Task: estimate the r2SCAN+D3(BJ) result for C$_2$HgN$_2$S$_2$ in P2$_1$/c, #14 (on the lattice of C2HgN2Se2).
Answer: min. optical phonon freq. at Γ (imag. as negative) 19.58 cm-1

Q: What does PET-OMAD-S (machine-learned potential) give for Ti$_4$ZnInO$_2$ in P$\bar{6}$m2, #187 (+2.4% biaxial strain in the (10-10) plane)?
A: The min. optical phonon freq. at Γ (imag. as negative) is 64.56 cm-1.

Q: What does PET-OMAD-S (machine-learned potential) give for CaPtWO$_6$ in P312, #149?
A: The min. optical phonon freq. at Γ (imag. as negative) is 107.4 cm-1.

Q: What does PBEsol give for SrNi$_2$Si in R$\bar{3}$m, #166?
A: The min. optical phonon freq. at Γ (imag. as negative) is 80.11 cm-1, the ab-plane electron-phonon resistivity at 300 K is 7.618 micro-ohm cm, the ρ$_{ph}$(300 K) along c is 93.38 micro-ohm cm, the λ$_e$-ph is 0.319 and the mean free path l$_e$ of conduction electrons at 300 K is 9.580 nm.

Task: estimate the r2SCAN result for Mg$_3$HgS$_3$Se in Amm2, #38.
Answer: min. optical phonon freq. at Γ (imag. as negative) 33.70 cm-1

Task: estimate the PBEsol result for Cu2Te2S in C2/m (+1.5% biaxial strain in the (001) plane).
Answer: min. optical phonon freq. at Γ (imag. as negative) 36.30 cm-1

Task: estimate the PBEsol result for K$_2$TiNbO$_6$ in Fm$\bar{3}$m, #225.
Answer: min. optical phonon freq. at Γ (imag. as negative) -95.85 cm-1

Task: estimate the PBEsol result for WRhPt in Imm2, #44.
Answer: min. optical phonon freq. at Γ (imag. as negative) 119.7 cm-1, λ$_e$-ph 0.388 and mean free path l$_e$ of conduction electrons at 300 K 8.735 nm

Q: What does HSE06 give for Hf2CuH2 in I4/mmm (remark: doubtful: it relaxed to a cell whose proportions differ from the given one's by over 8%)?
A: The min. optical phonon freq. at Γ (imag. as negative) is 90.22 cm-1.

Task: estimate the MACE-MPA-0 (machine-learned potential) result for FeNiCu2 in I-4m2.
Answer: min. optical phonon freq. at Γ (imag. as negative) 164.2 cm-1

Q: What does r2SCAN+D4 give for In$_2$GaAlP$_4$ in Cm, #8?
A: The min. optical phonon freq. at Γ (imag. as negative) is 64.87 cm-1, the mean clamped-ion dielectric constant is 8.887 and the static refractive index n(0) averaged over directions is 2.981.

Task: estimate the MACE-MPA-0 (machine-learned potential) result for Ta$_8$Si$_3$C in P422, #89.
Answer: min. optical phonon freq. at Γ (imag. as negative) -152.0 cm-1